First-principles data

[HSE06 with spin-orbit coupling] HgBeTe2 (space group I-42d, no. 122): excess of the least direct gap over the band gap by HSE06 with spin-orbit coupling = 0.00 eV, narrowing of HSE06's band gap by spin-orbit coupling = 0.31 eV
[HSE06 with spin-orbit coupling] VBO4 (space group I-4, no. 82): excess of the least direct gap over the band gap by HSE06 with spin-orbit coupling = 0.00 eV, narrowing of HSE06's band gap by spin-orbit coupling = 0.01 eV
[HSE06 with spin-orbit coupling] Ti(SeO3)2 (space group P21/c, no. 14): excess of the least direct gap over the band gap by HSE06 with spin-orbit coupling = 0.00 eV, narrowing of HSE06's band gap by spin-orbit coupling = 0.01 eV